DFT-r2SCAN run on La1 Sb1 Se1 in P4/nmm finished: magnetic moment per atom = 0.0 μB/atom
DFT-r2SCAN run on H6 Na1 Ru1 Sc1 in F-43m finished: magnetic moment per atom = 0.0 μB/atom
DFT-r2SCAN run on Bi4 La2 Mg1 in P-4m2 finished: mass per unit volume = 8.14 g/cm³, decomposition energy ΔEd (compound minus competing phases) = 26 meV/atom, cohesive energy = 3.47 eV per atom, D(EF) = 0.29 per eV per atom
DFT-r2SCAN run on ZrAl3 in C2/m finished: a = 5.650 Å, b = 5.652 Å, unit cell dimension c = 9.069 Å
DFT-r2SCAN run on S4 Ta1 Tl3 in P-43m finished: mass per unit volume = 5.33 g/cm³, decomposition energy ΔEd (compound minus competing phases) = 140 meV/atom, cohesive energy = 3.93 eV per atom
DFT-r2SCAN run on EuMg2Si2 in P4/mmm finished: magnetic moment per atom = 0.0 μB/atom
DFT-PBEsol run on In1 P1, -1% uniaxial strain along [111] finished: lowest zone-center optical phonon frequency (negative if imaginary) = 297.4 cm-1, κl,avg (300 K) = 61.84 W/mK, κL perpendicular to c at 300 K = 62.48 W/mK, lattice thermal conductivity in the c direction at 300 K = 60.56 W/mK, isotropic average of the lattice thermal conductivity tensor at 300 K in the absence of isotopic disorder = 62.48 W/mK [experiment: unstrained In1 P1 (F-43m): thermal conductivity = 67 W/(m K) (298 K); unstrained In1 P1 (zincblende, F-43m): thermal conductivity = 70 W/(m K) (298 K), thermal conductivity = 0.7 W/(cm K) (300 K)]
G0W0 from r²SCAN (with r²SCAN's spin-orbit coupling added) run on Br2 H1 K1 in I4/mcm finished: calculated min. direct gap (G0W0, incl. SOC) = 7.13 eV, calculated G0W0+SOC direct–fundamental gap difference = 0.00 eV
DFT (LDA) run on Pd2 Se3 Te4 in P31m finished: magnetic moment per atom = 0.0 μB/atom
r²SCAN+rVV10 run on Li3B2Cl9 in P21 finished: average volume per atom = 24 A^3/atom
r²SCAN+U run on Ba2 Gd1 Ni1 O6 in Fm-3m finished: ΔHf = -2.4 eV per atom
VASP (PBEsol with hybrid band edges) run on silicon containing 10^19.4 boron atoms per cm³ as grown in a 10^−3.5 bar hydrogen ambient at 1200 °C finished: log10 p (cm^-3) = 19.40, log10 of the number of compensating elementary charges per cm³ = 13.39
DFT-r2SCAN run on B4CO4 in I-4 finished: average volume per atom = 7 A^3/atom
SevenNet-0+D3(BJ) (machine-learned potential) run on S1 Se3 Sn1 Zr1 in Cm, isolated sheet, 2 layers finished: energy of cleavage = 0.3 J/m2
DFT-r2SCAN run on beta-ZrF4 finished: εs = 13
r²SCAN, of the electrons alone, at long wavelengths run on Ca1 F6 Si1 in R-3 finished: Δn = 0.007, optical refractive index = 1.399
GW (G0W0 from PBE) run on rock-salt CaS, +2% uniaxial strain along [001], other dimensions held finished: calculated Eg^dir = 5.012 eV [experiment: unstrained CaS (NaCl structure, Fm-3m): smallest direct gap = 5.34 eV (2 K, at X)]
PET-MAD, harmonic, on a structure that the potential relaxed and DFT didn't run on As1 Ge1 Rh1 Tc1 in P2_1/m finished: lowest Γ-point optical phonon frequency from a machine-learned potential (negative if imaginary) = 99 cm-1, highest zone-centre mode wavenumber from an ML force field neglecting LO/TO splitting = 285 cm-1, lowest phonon frequency at cell-doubling wavevectors from a machine-learning potential (negative if imaginary) = 66 cm-1, MLIP minimum phonon frequency ω_min (negative if imaginary, otherwise 0) = 0 cm-1, highest phonon frequency from a machine-learned interatomic potential = 290 cm-1, average vibrational frequency calculated with a machine-learned force field = 176 cm-1
AM05 run on C2 Si1 Zr1 in P3m1 (remark: doubtful: it includes the strain energy of another functional's geometry) finished: ΔHf = 0.0 eV per atom
PET-OMAD-S (machine-learned potential) run on As1 Ga1 Mo6 in Pm-3 finished: average volume per atom = 15 A^3/atom
DFT-PBE run on SiB2O5 in Cc finished: mass per unit volume = 2.18 g/cm³, cohesive energy = 6.59 eV per atom
phonons alone in r²SCAN, at 300 K run on NiPtInSb in P3m1 finished: electron mean free path λ at 300 K (r2SCAN) = 12.8 nm
DFT-r2SCAN run on NaSnP in P63mc finished: average volume per atom = 26 A^3/atom
EAM (force field) run on Co2 Fe3 in C2/m, -1% biaxial strain in the (010) plane finished: strain energy Es = 1.042 meV/atom, average in-plane stress (tensile positive) = -1.434 GPa
r²SCAN+rVV10 run on Pb2 Te4 Tl1 in R-3m, no spin finished: average volume per atom = 34 A^3/atom
DFT-r2SCAN run on chalcopyrite CuInSe2 finished: mass per unit volume = 5.68 g/cm³, decomposition energy ΔEd (compound minus competing phases) = -45 meV/atom, cohesive energy = 3.40 eV per atom, D(EF) = 0.00 per eV per atom [experiment: density = 5.77 g/cm³ (chalcopyrite), cohesive energy = 3.239 eV per atom (mass spectrometry)]
r²SCAN+rVV10 run on CsSnICl2 in P4/mbm finished: ΔHf = -1.5 eV per atom
DFT-r2SCAN run on Fe2 O6 U1 in P-31m finished: ΔHf = -2.3 eV per atom
DFT-r2SCAN run on Mo1 U2 in Fmmm finished: K0 = 177 GPa
r²SCAN+U run on Co1 F6 Mn1 in P-1 finished: mass per unit volume = 4.02 g/cm³, decomposition energy ΔEd (compound minus competing phases) = -36 meV/atom
DFT-r2SCAN run on Ga1 Li1 Se2 in Pna2_1 finished: mass per unit volume = 4.16 g/cm³, decomposition energy ΔEd (compound minus competing phases) = -81 meV/atom, cohesive energy = 3.42 eV per atom [experiment: density = 4.24 g/cm³ (single crystal, calculated from X-ray cell)]
DFT-PBEsol run on Mo1 Si1 Ti1 in I4_1md finished: lowest zone-center optical phonon frequency (negative if imaginary) = -126.0 cm-1